Simulation summary

hexagonal Sr$_{2}$Ru$_{12}$P$_{7}$ (P$\bar{6}$) | DFT-r2SCAN | mean Bader charge (Sr): 1.33 e | mean Bader charge (Ru): -0.03 e | mean Bader charge (P): -0.33 e
cubic ordered Sn$_{0.125}$Ge$_{0.875}$ (P$\bar{4}$3m) | DFT-r2SCAN | mean Bader charge (Sn): 0.33 e | mean Bader charge (Ge): -0.05 e
AuRh5Se8 (F-43m) | DFT-r2SCAN | mean Bader charge (Au): 0.04 e | mean Bader charge (Rh): 0.30 e | mean Bader charge (Se): -0.19 e
cubic NbCoIrZn (F$\bar{4}$3m) | DFT-r2SCAN | mean Bader charge (Nb): 1.37 e | mean Bader charge (Co): -0.12 e | mean Bader charge (Ir): -1.53 e | mean Bader charge (Zn): 0.28 e
rhombohedral Ca$_{2}$CoIr$_{3}$ (R$\bar{3}$m) | DFT-r2SCAN | mean Bader charge (Ca): 1.35 e | mean Bader charge (Co): 0.09 e | mean Bader charge (Ir): -0.93 e
rhombohedral Zr$_{3}$Co$_{8}$Zn (R3m) | DFT-r2SCAN | mean Bader charge (Zr): 1.48 e | mean Bader charge (Co): -0.55 e | mean Bader charge (Zn): 0.00 e
BeHgTe2 (I-42d, tetragonal) | r2SCAN+rVV10 | mean Bader charge (Hg): 0.17 e | mean Bader charge (Be): 1.55 e | mean Bader charge (Te): -0.86 e
MgHf6Zr (Amm2) | DFT-r2SCAN | mean Bader charge (Mg): 1.46 e | mean Bader charge (Hf): -0.29 e | mean Bader charge (Zr): 0.31 e
monoclinic Rb$_{3}$Mg$_{2}$NpSe$_{6}$ (C2/m) | r2SCAN+rVV10 | mean Bader charge (Rb): 0.78 e | mean Bader charge (Mg): 1.69 e | mean Bader charge (Np): 1.92 e | mean Bader charge (Se): -1.27 e
tetragonal Ti$_{5}$AgAl$_{4}$ (P4/mmm) | DFT-r2SCAN | mean Bader charge (Ti): 0.83 e | mean Bader charge (Ag): -0.99 e | mean Bader charge (Al): -0.79 e
Mg4HgI8 (C2/m) | r2SCAN+rVV10 | mean Bader charge (Mg): 1.68 e | mean Bader charge (Hg): -0.01 e | mean Bader charge (I): -0.84 e
orthorhombic Sr$_{3}$Cu$_{4}$Sn$_{4}$ (Immm) | DFT-r2SCAN | mean Bader charge (Sr): 1.40 e | mean Bader charge (Cu): -0.43 e | mean Bader charge (Sn): -0.62 e
tetragonal YNb$_{2}$Si$_{2}$ (I4/mmm) | DFT-r2SCAN | mean Bader charge (Y): 1.70 e | mean Bader charge (Nb): 0.53 e | mean Bader charge (Si): -1.38 e
orthorhombic BaPd$_{4}$Pt (Cmmm) | DFT-r2SCAN | mean Bader charge (Ba): 1.32 e | mean Bader charge (Pd): -0.21 e | mean Bader charge (Pt): -0.50 e
PtVTe2 (P21/c) | r2SCAN+rVV10 | mean Bader charge (Pt): -0.86 e | mean Bader charge (V): 1.21 e | mean Bader charge (Te): -0.17 e
Ca2IrIn8 (P4/mmm) | DFT-r2SCAN | mean Bader charge (Ca): 1.29 e | mean Bader charge (Ir): -1.38 e | mean Bader charge (In): -0.15 e
monoclinic C$_{20}$H$_{10}$Br$_{2}$O$_{5}$ (Cc) | r2SCAN+rVV10 | mean Bader charge (C): 0.23 e | mean Bader charge (H): 0.12 e | mean Bader charge (O): -1.16 e | mean Bader charge (Br): -0.05 e
orthorhombic InSn$_{3}$Bi (Pnma) | r2SCAN+rVV10 | mean Bader charge (In): 0.18 e | mean Bader charge (Sn): 0.00 e | mean Bader charge (Bi): -0.19 e
tetragonal La$_{2}$Ir$_{3}$PtAs$_{4}$ (P$\bar{4}$m2) | DFT-r2SCAN | mean Bader charge (La): 1.63 e | mean Bader charge (Ir): -0.74 e | mean Bader charge (Pt): -0.64 e | mean Bader charge (As): -0.10 e
rhombohedral Ba$_{4}$PoO$_{6}$ (R$\bar{3}$c) | DFT-r2SCAN | mean Bader charge (Ba): 1.53 e | mean Bader charge (Po): 2.15 e | mean Bader charge (O): -1.38 e
triclinic BaRe$_{2}$O$_{8}$·H$_{2}$O (P$\bar{1}$) | DFT-r2SCAN | mean Bader charge (Ba): 1.74 e | mean Bader charge (Re): 2.95 e | mean Bader charge (O): -0.99 e | mean Bader charge (H): 0.62 e
hexagonal Ca$_{5}$Au$_{3}$ (P6$_{3}$/mcm) | DFT-r2SCAN | mean Bader charge (Ca): 1.29 e | mean Bader charge (Au): -2.15 e
monoclinic Ba$_{2}$La$_{2}$Co$_{4}$O$_{11}$ (P2/m) | r2SCAN+U | mean Bader charge (Ba): 1.58 e | mean Bader charge (La): 2.17 e | mean Bader charge (Co): 1.55 e | mean Bader charge (O): -1.24 e
trigonal FeTi$_{3}$S$_{6}$ (P$\bar{3}$1c) | DFT-r2SCAN | mean Bader charge (Fe): 1.17 e | mean Bader charge (Ti): 1.74 e | mean Bader charge (S): -1.06 e